r2SCAN+rVV10 predicts that AuSn2 [P63mc, hexagonal] has a unit cell volume of 148.1 Å³ and a number of atoms in the cell of 6.